First-principles data

C12H4I4Se2S4 (space group P-1); BEEF-vdW; unit-cell volume: 549.1 Å³; number of formula units Z: 1; volume per atom: 21.12 Å³
HfS5SeSn2 (space group Cm); HSE06+D3; unit-cell volume (Z = 2): 430.8 Å³
scandium zirconium oxide Sc2ZrO (space group Cmmm); MACE-MPA-0 (machine-learned potential); unit-cell volume: 139.8 Å³; number of formula units Z: 2; volume per atom: 17.48 Å³
NbW (space group P4/nmm); PET-OMAD-S (machine-learned potential); unit-cell volume (Z = 2): 66.23 Å³
iridium antimonide IrSb2 (space group P21/c); DFT (r2SCAN); unit-cell volume: 268.5 Å³; number of atoms in the cell: 12
nickel indium nitride Ni3InN (space group Pm-3m); DFT (PBEsol); unit-cell volume: 55.70 Å³; number of formula units Z: 1
Ge3IrLi6O12 (space group P1); DFT (r2SCAN); unit-cell volume (22 atoms): 206.4 Å³
cerium telluride Ce3Te (space group Pm-3m); DFT (PBE); unit-cell volume: 106.2 Å³; number of formula units Z: 1
NbPtS2Se2 (space group C2/m); DFT (LDA); unit-cell volume: 240.4 Å³; number of atoms in the cell: 12
Nb-Ta-Co-Cu compound NbTa3Co7Cu (space group P3m1); DFT (PBEsol); unit-cell volume: 147.9 Å³; number of atoms in the cell: 12; volume per atom: 12.33 Å³
Al3As2GaP2 (space group Fmm2); GFN1-xTB (tight binding); unit-cell volume: 698.0 Å³; number of formula units Z: 4
magnesium cyanamide (space group R-3m); DFT (LDA); unit-cell volume (hexagonal axes): 127.7 Å³; number of atoms in the cell: 12